Calculated properties

Q: What does r²SCAN give for LiAc2BiO6 (P2_1/c)?
A: The volume of the conventional unit cell (20 atoms) is 287.0 Å³ and the volume per atom is 14.35 Å³.

Q: What does MACE-MPA-0+D3(BJ) (machine-learned potential) give for Ba2Ag2Bi2SeS5 (Pm)?
A: The cell volume V is 314.1 Å³ and the number of formula units Z is 1.

Q: What does r2SCAN+U give for K4CeHo3O8 (R-3m)?
A: The cell volume V (hexagonal axes) is 782.9 Å³ and the number of atoms in the cell is 48.

Q: What does PBE+U give for Mg3GdP2As (P63/mmc)?
A: The volume of the unit cell (Z = 2) is 327.7 Å³.

Q: What does BLYP give for alpha-dibismuth triselenide (remark: it relaxed far from the starting structure)?
A: The volume of the unit cell (hexagonal axes, Z = 3) is 726.5 Å³.

Task: estimate the PBEsol result for rocksalt rubidium fluoride.
Answer: unit cell volume 176.5 Å³, number of formula units Z 4 and volume per atom 22.06 Å³

Task: estimate the r²SCAN result for Mg32Pt16AlSn15 (Fmm2).
Answer: cell volume (256 atoms) 4961 Å³

Q: What does PET-MAD-S 1.6 (machine-learned potential) give for BaCaZrHfO6 (F-43m)?
A: The unit-cell volume (40 atoms) is 569.0 Å³.

Q: What does r²SCAN give for Mn2SiB2 (P6_3/mmc)?
A: The unit cell volume is 96.20 Å³ and the number of atoms in the cell is 10.

Task: estimate the PBE result for CsPbIBr2 (cesium lead iodide dibromide) (P4/mmm).
Answer: conventional cell volume 231.6 Å³, number of atoms in the cell 5 and volume per atom 46.32 Å³

Q: What does SCAN+rVV10 give for SnO (tin(II) oxide) (Pmn2_1)?
A: The conventional cell volume is 74.73 Å³, the number of atoms in the cell is 4 and the volume per atom is 18.68 Å³.

Task: estimate the r2SCANh result for LiCuAl2S4 (I-4).
Answer: cell volume 302.7 Å³ and number of formula units Z 2

Task: estimate the r2SCAN+rVV10 result for RbPbCl3 (rubidium lead trichloride) (R3m).
Answer: unit cell volume (hexagonal axes) 737.1 Å³ and number of formula units Z 3

Q: What does r²SCAN give for Na2Tm2B2TeO10 (P2_1/c)?
A: The volume of the unit cell is 397.5 Å³ and the number of atoms in the cell is 34.

Task: estimate the PBE result for ordered Ga0.5Al0.5P (P3m1).
Answer: unit cell volume (4 atoms) 84.48 Å³

Task: estimate the PBEsol result for SrCaZr2O6 (P4/mmm).
Answer: cell volume V 139.3 Å³ and number of formula units Z 1